Computed values

DFT-PBEsol run on ZnAuY₂ (space group Fm3̄m, no. 225) finished: cell volume V (16 atoms) = 354.2 Å³
r2SCAN+rVV10 run on AgI₂ (space group R3̄m, no. 166) finished: unit cell volume (hexagonal axes) = 620.8 Å³, number of formula units Z = 6
PET-MAD-S 1.6+D3(BJ) (machine-learned potential) run on B₇NP₆ (space group I4̄m2, no. 119) finished: volume of the unit cell (28 atoms) = 300.8 Å³
rVV10 run on W₃VS₄Te₄ (space group P3m1, no. 156) finished: unit cell volume (Z = 1) = 266.7 Å³
r2SCAN+rVV10 run on CeSrTl₂S₄ (space group P2/m, no. 10) finished: conventional cell volume (Z = 1) = 221.9 Å³
r2SCAN+rVV10 run on KRe3O2N4 (space group Amm2) finished: unit cell volume = 282.4 Å³, number of atoms in the cell = 20
r2SCAN+D3(BJ) run on C₄H₆Se₄ (space group P2₁/c, no. 14) (remark: doubtful: the cell's symmetry or starting geometry may have kept it from a lower structure) finished: unit cell volume = 357.3 Å³, number of atoms in the cell = 28
r2SCANh run on Ba₄Ge₃S₉Cl₂ (space group P6₃, no. 173) finished: conventional cell volume (Z = 2) = 1029 Å³
r2SCAN+rVV10 run on InZn₂AgS₄ (space group I4̄2m, no. 121) finished: unit cell volume (16 atoms) = 345.8 Å³
r2SCAN+rVV10 run on Hg₂Nb₄C₃ (space group P3̄m1, no. 164) finished: volume of the unit cell = 128.2 Å³, number of formula units Z = 1
SevenNet-0 (machine-learned potential) run on Ag3SO4F (space group P-43m) finished: conventional cell volume = 132.3 Å³, number of atoms in the cell = 9, volume per atom = 14.70 Å³
DFT-r2SCAN run on Hg24(B3O6)3(BO3)5 (space group R3) finished: conventional cell volume (hexagonal axes) = 3621 Å³, number of atoms in the cell = 213
SCAN run on WIrBe2 (space group Fm-3m) finished: conventional cell volume (Z = 4) = 179.4 Å³
DFT-PBE run on MoSi2-type ZnTi₂ (space group I4/mmm, no. 139) finished: cell volume V (6 atoms) = 98.74 Å³
DFT-r2SCAN run on Na3Rh7B6 (space group F222) finished: cell volume V (Z = 4) = 860.2 Å³, volume per atom = 13.44 Å³
DFT-r2SCAN run on Pt4Si (space group Cmmm) finished: conventional cell volume = 154.4 Å³, number of formula units Z = 2
MACE-MPA-0 (machine-learned potential) run on AuK₂Br₃Cl (space group Amm2, no. 38) finished: unit cell volume = 495.4 Å³, number of formula units Z = 2
vdW-DF-cx run on NiAgAsCl (space group R3m, no. 160) finished: unit cell volume (hexagonal axes) = 213.0 Å³, number of atoms in the cell = 12
DFT-PBEsol run on AgLuFr₂Br₆ (space group Fm3̄m, no. 225) finished: conventional cell volume (Z = 4) = 1347 Å³
r2SCANh run on Be₂ZnMg₂Se₅ (space group P1, no. 1) finished: unit cell volume (10 atoms) = 215.3 Å³, volume per atom = 21.53 Å³
DFT-r2SCAN run on Al₂La₂Ge₃ (space group C2/m, no. 12) finished: unit-cell volume = 668.9 Å³, number of atoms in the cell = 28, volume per atom = 23.89 Å³
DFT-r2SCAN run on CaTa2CN2 (space group P63/mmc) finished: cell volume V (12 atoms) = 140.8 Å³, volume per atom = 11.73 Å³
DFT-PBEsol run on delafossite AgInO2 (space group R-3m) finished: cell volume V (hexagonal axes, Z = 3) = 175.9 Å³
DFT-r2SCAN run on Sc₅PBi₂As₂ (space group Imm2, no. 44) finished: cell volume (20 atoms) = 456.4 Å³
DFT-r2SCAN run on Na₄Be₂O₇B₂ (space group C2, no. 5) finished: volume of the conventional unit cell = 297.6 Å³, number of atoms in the cell = 30, volume per atom = 9.920 Å³
MACE-MPA-0 (machine-learned potential) run on IrNb₃ (space group Pm3̄n, no. 223) finished: cell volume V (8 atoms) = 138.9 Å³
DFT-PBEsol run on Be2HgZnTeSe3 (space group Cm) finished: unit-cell volume (32 atoms) = 717.1 Å³
DFT-HSE06 run on AuW (space group Cmme, no. 67) finished: cell volume = 132.6 Å³, number of formula units Z = 4
r2SCAN+D3(BJ)-ATM run on Li₂Rb₃I₅ (space group Immm, no. 71) finished: unit cell volume (20 atoms) = 755.3 Å³
DFT-PBEsol run on Co₂Ni₁₃ (space group C2/m, no. 12) finished: unit cell volume = 311.6 Å³, number of atoms in the cell = 30
DFT-r2SCAN run on WP₂ (space group P6̄m2, no. 187) finished: volume of the conventional unit cell (3 atoms) = 49.59 Å³
r2SCAN+rVV10 run on NbIn₂Br₄Cl₂ (space group C2/m, no. 12) finished: volume of the unit cell (Z = 2) = 523.8 Å³